Calculated properties

Within r2SCAN, Zn4RhLa5 [P4/mmm] is found to have an average volume per atom of 25.7 Å³ per atom. Al2Cu2Pt [P3m1] was studied in LDA, where its average volume per atom equals 14.2 Å³ per atom. TaZrYO6 [P42nm] was studied in PBEsol, where its average volume per atom equals 12.9 Å³ per atom. Within r²SCAN+U, Ba2YCu2CoO7 [Pmmm] is found to have an average volume per atom of 13.4 Å³ per atom.